At the r²SCAN level, Al₃Be₇Co₆ [No. 123] shows a density of 5.46 g/cm³, an energy above competing phases of 53 meV/atom, a cohesive energy of 4.39 eV/atom and a states at Fermi level of 0.24 per eV per atom.
At the r²SCAN level, SnMg₄Sr₄Ge₃ [No. 6] shows a density of 4.064 g/cm³, a mean distance to the nearest neighbour of 2.990 Å, a lattice constant a of 7.935 Å, a lattice constant b of 4.672 Å, a lattice constant c of 8.645 Å and a β of the conventional cell of 90.37 °.
At the r²SCAN level, Mg₃Cs₄F₁₀ [No. 64] shows a density of 4.34 g/cm³, an energy above competing phases of -2 meV/atom and a cohesive energy of 4.42 eV/atom.
At the rev-vdW-DF2 level, GeSb₂PTeI₃ [No. 160] shows a density of 5.51 g/cm³ and an energy above competing phases of 48 meV/atom.
At the r²SCAN level, Ta₄B₃ [No. 63] (treated as non-magnetic) shows a density of 14.63 g/cm³, a cohesive energy of 7.96 eV/atom and a states at Fermi level of 0.211 per eV per atom.
At the a learned potential level, amorphous 58.8MgO·34.2SiO₂·7Al₂O₃ shows a density of 2.751 g/cm³, a number density of 82.291 atoms/nm³ and a mean coordination of the cations of 4.489.
At the r²SCAN level, Al₄YN₅ [No. 160] shows a density of 3.86 g/cm³, an energy above competing phases of 178 meV/atom and a cohesive energy of 5.76 eV/atom.
According to HSE06, HgTlAs3O6 [R3] has a density of 5.509 g/cm³, a mean distance to the nearest neighbour of 1.864 Å, a lattice constant a of 9.804 Å, a lattice constant c of 7.885 Å and a mean distance from the Hg site to its 3 nearest neighbours of 2.546 Å.
According to r²SCAN+rVV10, amorphous (HfO₂)₀.₅₈(ZrO₂)₀.₄₂ (remark: a learned potential made the glass) has a density of 7.75 g/cm³.
According to r²SCAN+U, V₃CaO₈ [No. 11] has a density of 3.57 g/cm³ and an energy above competing phases of 56 meV/atom.
At the r²SCAN level, Zr2Nb6Fe11 [P-6m2] shows a density of 8.07 g/cm³, an energy above competing phases of 29 meV/atom, a cohesive energy of 5.39 eV/atom and a states at Fermi level of 0.86 per eV per atom.
At the r²SCAN+D4 level, Ta₃Te₄Se₂ [No. 12] shows a density of 8.67 g/cm³, an energy above competing phases of 11 meV/atom and a states at Fermi level of 0.35 per eV per atom.
At the r²SCAN level, IrHfSr₂O₆ [No. 12] shows a density of 8.24 g/cm³.
At the r²SCAN level, lutetium scandate [No. 161] shows a density of 7.10 g/cm³, an energy above competing phases of 39 meV/atom and a cohesive energy of 7.20 eV/atom.
According to r²SCAN, Al₃Ir₂ [No. 139] has a density of 11.14 g/cm³, an energy above competing phases of 105 meV/atom, a cohesive energy of 5.84 eV/atom and a states at Fermi level of 0.43 per eV per atom.
According to r²SCAN, SrPd2Si2 [I4/mmm] has a density of 6.40 g/cm³, an energy above competing phases of -12 meV/atom, a cohesive energy of 4.63 eV/atom and a states at Fermi level of 0.54 per eV per atom.
At the r²SCAN+rVV10 level, amorphous Si70P16Ge14 oxide (remark: a learned potential made the glass) shows a density of 2.493 g/cm³, a Young's modulus of 59.556 GPa, a mean coordination of the cations of 4.036, a mean bond length of 1.628 Å and a formation energy of -2.661 eV/atom.
According to r²SCAN, SnPd₄La₂P₃ [No. 115] has a density of 7.95 g/cm³.
According to r²SCAN, Ir₂MnHf [No. 225] has a density of 16.2 g/cm³.
According to r²SCAN, CoMo₃B₃ [No. 63] has a density of 8.84 g/cm³, an energy above competing phases of -5 meV/atom, a cohesive energy of 6.23 eV/atom and a states at Fermi level of 0.46 per eV per atom.
At the r²SCAN+rVV10 level, Al₄MgAs₄Te [No. 36] shows a density of 3.80 g/cm³, an energy above competing phases of 50 meV/atom and a cohesive energy of 3.80 eV/atom.
At the r²SCAN level, GaHf₄C₂ [No. 63] shows a density of 12.19 g/cm³, an energy above competing phases of 35 meV/atom, a cohesive energy of 7.05 eV/atom and a states at Fermi level of 0.41 per eV per atom.
At the r²SCAN level, Be₂Mg₂S₃Te [No. 47] shows a density of 3.499 g/cm³, a mean distance to the nearest neighbour of 2.458 Å, a lattice constant a of 3.517 Å, a lattice constant b of 5.474 Å, a lattice constant c of 7.158 Å and a mean distance from the Be site to its 6 nearest neighbours of 2.592 Å.
According to r²SCAN, La4Ni3Ge [Pmm2] has a density of 7.07 g/cm³, an energy above competing phases of 43 meV/atom, a cohesive energy of 4.63 eV/atom and a states at Fermi level of 0.77 per eV per atom.
According to r²SCAN, ZrDyB₄ [No. 191] has a density of 7.40 g/cm³, an energy above competing phases of -12 meV/atom and a states at Fermi level of 0.22 per eV per atom.
According to r²SCAN, zinc hydroxide [No. 19] has a density of 3.15 g/cm³, an energy above competing phases of -1 meV/atom and a cohesive energy of 3.63 eV/atom. In the lab, it shows a density of 3.053 g/cm³ (orthorhombic, 298 K).
At the PBEsol level, Ti₂O₂N [No. 12] shows a density of 4.51 g/cm³, an energy above competing phases of 38 meV/atom and a states at Fermi level of 0.28 per eV per atom.
According to r²SCAN, Ni₃Nb₂Se₈ [No. 55] has a density of 5.88 g/cm³, an energy above competing phases of -41 meV/atom and a cohesive energy of 4.32 eV/atom.
At the r²SCAN level, Fe₂SBr₂ [No. 12] shows a density of 4.72 g/cm³, an energy above competing phases of 56 meV/atom and a cohesive energy of 3.59 eV/atom.
At the r²SCAN level, Zn₂NbHf₃ [No. 123] (remark: elastically unstable) shows a density of 11.3 g/cm³.
According to r²SCAN+rVV10, nickel dioxide [No. 141] has a density of 5.196 g/cm³, a mean distance to the nearest neighbour of 1.822 Å, a lattice constant a of 3.642 Å, a lattice constant c of 8.742 Å and a shortest distance from Ni to another atom of 1.822 Å.
According to r²SCAN, Zn₂₉Zr₁₆Li₃ [No. 155] has a density of 7.03 g/cm³, an energy above competing phases of 15 meV/atom, a cohesive energy of 3.21 eV/atom and a states at Fermi level of 0.39 per eV per atom.